WPd<sub>6</sub>Cu (space group P4/mmm) by r²SCAN (remark: metallic, and in good metals electrons carry most of the heat) => K/G 2.47, longitudinal sound velocity 5.01 km s⁻¹, S-wave velocity V<sub>S</sub> 2.57 km s⁻¹, average sound speed v<sub>avg</sub> 2.88 km s⁻¹, Debye temperature (Θ<sub>D</sub>) 352 K, minimum phonon thermal conductivity 0.95 W/(m·K)
K<sub>2</sub>ZrWO<sub>6</sub> (space group Fm-3m) by HSE => formation energy from the elements -2.60 eV atom⁻¹
Hf<sub>2</sub>GeTiO<sub>8</sub> (space group Cmmm) by GGA-PBEsol => Debye temperature from elastic constants 572.4 K
lithiowodginite (LiTa<sub>3</sub>O<sub>8</sub>), Mg substituting for Li (MgLi), at the chemical potential limit most favorable to the defect by r2SCAN with HSE06 band edges (remark: further charges may be stable) => E<sub>f</sub>(q = +1, E<sub>F</sub> = E<sub>VBM</sub>) -4.33 eV, E<sub>f</sub>(q = 0, E<sub>F</sub> = E<sub>VBM</sub>) 0.35 eV